tetragonal Mg3AgGa2 in P4/mmm / r²SCAN / hull distance: 42 meV per atom / E_coh: 2.42 eV per atom / DOS at the Fermi level: 0.29 per eV per atom / bare linear specific-heat coefficient γb: 4.14 mJ/(mol K²) / density ρ: 4.80 g/cm³
Fe3Co in R-3m / r²SCAN / hull distance: 29 meV per atom / E_coh: 4.78 eV per atom / DOS at the Fermi level: 0.32 per eV per atom / bare linear specific-heat coefficient γb: 3.00 mJ/(mol K²) / density ρ: 8.19 g/cm³
tetragonal La2Pd3Al4Ge in P-4m2 / r²SCAN / hull distance: 82 meV per atom / E_coh: 4.66 eV per atom / DOS at the Fermi level: 0.59 per eV per atom / bare linear specific-heat coefficient γb: 13.8 mJ/(mol K²) / density ρ: 6.50 g/cm³
cubic Au2As in Fm-3m / GGA-PBEsol / lowest q = 0 optical phonon frequency ν_opt (minus sign if imaginary): 77.92 cm-1 / mean coefficient of linear thermal expansion at T = 300 K: 15.94 ppm/K / average Grüneisen parameter at 300 K: 2.621 / Cp (300 K): 77.01 J/(mol K) / 298.15 K entropy: 169.83 J/(mol K)